DFT results

Ga4As3Bi in Pmm2 by r²SCAN → cell volume V (8 atoms) 198.7 Å³
GeWO5 in P4/n by r²SCAN → cell volume V (14 atoms) 171.2 Å³, volume per atom 12.23 Å³
ThSbTe in P4/nmm by LDA → cell volume V 170.1 Å³, number of formula units Z 2
BaW2O6 in Cmcm by r2SCANh → cell volume V (36 atoms) 502.6 Å³
La4GaSb in C2/c by PBEsol → cell volume V 712.4 Å³, number of formula units Z 4
Ca2GaSe4 in P2_1/c by PET-OMat-S (machine-learned potential) → cell volume V (Z = 8) 1490 Å³, volume per atom 26.61 Å³
SrCaCu2P2 in P-3m1 by r²SCAN → cell volume V 116.8 Å³, number of formula units Z 1
NbWMo2Se8 in Pmm2 by GFN1-xTB (tight binding) → cell volume V (Z = 1) 226.8 Å³